DFT results

BaAl₄O₇ (space group C2/c), (3 1 1̄)-oriented surface, O (out of AlO) termination above half a layer of O, Al (out of AlO) and O, from the bulk band edges
functional: r2SCAN
surface ionization energy: 7.09 eV

BaLa2NiO5 (space group Immm), (100) surface, ending in BaLa2NiO5 over BaLa2NiO5, from the bulk band edges
functional: r²SCAN+U
surface ionization energy: 3.78 eV